Simulation summary

When MgGaAl₄ (space group Cmmm) is calculated with DFT (r2SCAN), the reflectance (450 nm) is 89 %, the reflectance (550 nm) is 87 %, the reflectance (633 nm) is 85 % and the reflectance (650 nm) is 84 %.
When B2 LaCd is calculated with DFT (r2SCAN), the shear modulus is 18.4 GPa, the Young's modulus is 48.7 GPa, the Poisson ratio is 0.33, the density is 6.88 g/cm³, the hydrostatic bulk modulus is 46.8 GPa and the universal anisotropy index is 2.0.